First-principles data

formula; symmetry; method; remark; result
rhombohedral NaCrSe2; R-3m; r²SCAN; -; conventional cell volume (hexagonal axes, Z = 3) 249.5 Å³
Cr3Al; Fm-3m; OFR2; doubtful; "volume of the unit cell 202.2 Å³; number of atoms in the cell 16"
monoclinic PdZn5; P2/m; PET-OMAD-S (machine-learned potential); -; unit cell volume (6 atoms) 82.27 Å³
monoclinic Zn4Se3Te; Cm; GGA-PBEsol; -; "cell volume 378.2 Å³; number of formula units Z 2; volume per atom 23.64 Å³"
B2NAs; P-6m2; GFN1-xTB (tight binding); doubtful: it relaxed to a cell whose proportions differ from the given one's by over 8%; "unit cell volume 49.25 Å³; number of formula units Z 1; volume per atom 12.31 Å³"
monoclinic Sr2Cu(PO4)2; C2/m; r²SCAN; -; "unit cell volume 369.5 Å³; number of atoms in the cell 26"
GaAlAsSb; P3m1; GGA-PBEsol; -; "unit cell volume 104.0 Å³; number of atoms in the cell 4"
orthorhombic terbium orthoferrite; Pnma; r2SCAN+U+rVV10; -; unit cell volume (20 atoms) 225.0 Å³